Calculated properties

Task: estimate the r2SCAN with HSE06 band edges result for the Tm_Mg defect in magnesium orthovanadate (R-3m, No. 166) (remark: 4f levels left out).
Answer: (+/0) thermodynamic transition level above the valence band edge 3.97 eV and (+/0) thermodynamic transition level below the conduction band edge 1.00 eV

Task: estimate the r2SCAN+rVV10 result for amorphous As13Se87 (remark: a learned potential made the glass; this method failed its lab check; its conductivities tend to be low).
Answer: Allen-Feldman thermal conductivity at 300 K 0.139 W m⁻¹ K⁻¹ and thermal diffusivity κ/(ρc) at 300 K 0.107 mm²/s

Task: estimate the r2SCAN result for Cu2InAlS4 (I-42m, No. 121).
Answer: volume 20 Å^3/atom

Q: What does r2SCAN give for Zr2Rh3Ga9 (Cmcm, No. 63)?
A: The ΔH_f is -0.7 eV atom⁻¹.